Computed values

* Ca3IrO6 (space group Fm-3m): DFT (LDA) magnetic moment 0.00 μB/formula unit
* Cr2Cu5Ga3 (space group Pmm2): DFT (r2SCAN) magnetic moment 0.00 μB/formula unit
* Cu2O (space group Pbcm): r2SCAN+U+rVV10 magnetic moment 0.00 μB/formula unit
* CoLa4Rh (space group C2/m): DFT (r2SCAN) magnetic moment 0.59 μB/formula unit
* Li4Sn2H (space group Cmmm): DFT (r2SCAN) magnetic moment 0.00 μB/formula unit
* CrPt2Sn (space group Fm-3m): vdW-DF-cx (remark: not the ground state) magnetic moment 3.65 μB/formula unit
* Fe6Ge6Ho (space group Cmcm): DFT (r2SCAN) (remark: 4f moments left out) magnetic moment 0.00 μB/formula unit
* W2Os5SiB2 (space group P4/mbm): DFT (PBE) magnetic moment 0.00 μB/formula unit